film of V2AlC(0001) [P63/mmc] on BiTi8O7(010) [Cmmm] by r2SCAN+rVV10 => work per unit area to separate the interface into two free surfaces 3.49 J m-2, shortest nearest-neighbour distance across the interface 2.21 Å, contact potential difference Φ(V2AlC) − Φ(BiTi8O7) 1.61 eV
PbVTeO6 (No. 163) by HSE06 hybrid DFT => theoretical direct gap Eg^dir 2.85 eV, theoretical E_gap with SO coupling 2.84 eV
Be2SnGeP4 (I-4) by HSE06 hybrid DFT => net magnetic moment μ 0.00 μB/atom
Ag2Pb2S3 (C2/m) by r2SCAN meta-GGA => enthalpy of formation -0.41 eV atom⁻¹
W5Cr (C2/m) by DFT (PBEsol) => average volume per atom 15.0 Å³ per atom
Pd7AgSe2 (No. 139) by r2SCAN meta-GGA => volume-normalised absorption cross-section of a small spherical particle in water over 400–700 nm 18 μm²/μm³, volume-normalised absorption cross-section of a small spherical particle in water over 700–1350 nm 5.5 μm²/μm³
amorphous aluminum lutetium silicon oxynitride (Al0.56Lu0.33Si0.11O0.622N0.622) by r2SCAN+rVV10 (remark: a learned potential made the glass) => volumetric mass density 5.69 g cm⁻³
Cs2Pt (No. 225) by TASK => theoretical energy band gap 2.43 eV